Sc₆Pd₅In (Immm) was studied in r²SCAN, where its E_f equals -0.8 eV atom⁻¹.